Simulation summary

In3AlSb4 (I-42m), In vacancy, site 2a at 0 0 0 by r2SCAN+rVV10 with HSE06 band edges => transition level above valence band (+1/-3) 0.37 eV, transition level below conduction band (+1/-3) 0.46 eV